DFT results

According to AM05, La₃InC in Pm-3m has a unit cell volume (5 atoms) of 138.9 Å³.
At the LDA level, PdAgO2 in P63/mmc shows a unit-cell volume of 102.0 Å³ and a number of atoms in the cell of 8.
At the r2SCAN level, RbKPt2O4 in Amm2 shows a volume of the unit cell of 331.5 Å³ and a number of atoms in the cell of 16.
According to r2SCAN, HoZr2Pb in Cmcm has a conventional cell volume of 415.0 Å³ and a number of atoms in the cell of 16.
According to r2SCAN, Mg₂Zr₂Pt₃ in R3m has a conventional cell volume (hexagonal axes) of 395.6 Å³ and a number of atoms in the cell of 21.
At the MACE-MPA-0 (machine-learned potential) level, KLi₄NBr₂ in R-3m shows a cell volume (hexagonal axes, Z = 3) of 433.6 Å³.
According to PBE+U, Cs₃FeF₆ in Fm-3m has a cell volume (40 atoms) of 890.4 Å³ and a volume per atom of 22.26 Å³.
At the B1WC level, InGaN₂ in P3m1 shows a volume of the unit cell of 52.73 Å³ and a number of formula units Z of 1.
According to MACE-MPA-0 (machine-learned potential), SrSnOSe2 in P212121 has a unit-cell volume of 546.6 Å³, a number of formula units Z of 4 and a volume per atom of 27.33 Å³.
According to PET-OMat-S (machine-learned potential), Mg4Pt2PdIn in R-3m has a volume of the unit cell (hexagonal axes, Z = 3) of 415.5 Å³.
According to PET-OMat-S (machine-learned potential), HfSnS₄ in Cmmm has a unit cell volume of 280.3 Å³, a number of atoms in the cell of 12 and a volume per atom of 23.36 Å³.
According to PBEsol, ZrHf₃TaCo in Imm2 has a unit cell volume (Z = 4) of 451.0 Å³.
At the r2SCAN level, Ni2CuB in Cmcm shows a cell volume V of 150.7 Å³ and a number of atoms in the cell of 16.
At the PBEsol level, RuAlC in P2₁/m shows a unit cell volume (Z = 4) of 144.7 Å³.
According to HSE06, Nb₃RuMo₄ in P4/mmm has a unit cell volume of 128.0 Å³, a number of atoms in the cell of 8 and a volume per atom of 15.99 Å³.
At the HSE06 level, YVSe₄ in I4₁/a shows a volume of the conventional unit cell of 598.2 Å³ and a number of formula units Z of 4.
At the revPBE0+SOC level, BeCuGaTe₃ in Cm shows a unit cell volume of 314.9 Å³, a number of atoms in the cell of 12 and a volume per atom of 26.24 Å³.
According to HSE12, isoferroplatinum (FePt₃) (remark: not the ground state) has a volume of the conventional unit cell of 58.84 Å³ and a number of formula units Z of 1.
According to PBE, Sr2TiRuO6 in P4/mmm has a cell volume of 122.8 Å³ and a number of atoms in the cell of 10.
At the r²SCAN+U level, delafossite cuprous ferrite in R-3m shows a conventional cell volume (hexagonal axes) of 137.5 Å³, a number of atoms in the cell of 12 and a volume per atom of 11.46 Å³.
According to GFN1-xTB (tight binding), In₄GaAs₄P in R3m has a volume of the unit cell (hexagonal axes) of 798.1 Å³, a number of formula units Z of 3 and a volume per atom of 26.60 Å³.
According to r2SCAN, Sc4TiTa2N8 in C2/m has a volume of the conventional unit cell of 342.3 Å³ and a number of atoms in the cell of 30.
At the OFR2 level, PbCl2-type thorium disulfide shows a volume of the unit cell of 263.6 Å³, a number of formula units Z of 4 and a volume per atom of 21.97 Å³.
According to PBE+U, YZn₃CoO₆ in R3m has a unit cell volume (hexagonal axes, 33 atoms) of 412.2 Å³ and a volume per atom of 12.49 Å³.
According to PBE, Fe₃AlB in Pm-3m has a unit cell volume (Z = 1) of 55.59 Å³ and a volume per atom of 11.12 Å³.
According to r2SCAN, Ba₃MgCd₃Au₄ in Cm has a volume of the conventional unit cell of 598.5 Å³ and a number of formula units Z of 2.
According to PBEsol, ScZrFeGe₂ in C2/m has a volume of the conventional unit cell (Z = 4) of 329.0 Å³.
At the LDA level, KCO₂H in Cmcm shows a volume of the conventional unit cell of 244.5 Å³ and a number of formula units Z of 4.
According to LAK, Al₅BAs₆ in P3m1 has a volume of the conventional unit cell (12 atoms) of 264.8 Å³ and a volume per atom of 22.07 Å³.
According to r2SCAN, Ni₃Sb in Pm-3m has a volume of the unit cell (4 atoms) of 50.41 Å³.
At the PET-OMAD-S+D3(BJ) (machine-learned potential) level, BaCdOS in P63mc shows a cell volume V of 179.9 Å³ and a number of atoms in the cell of 8.
At the PET-OMAD-S (machine-learned potential) level, Ag₆AlSb in Pmm2 shows a volume of the conventional unit cell of 139.5 Å³ and a number of formula units Z of 1.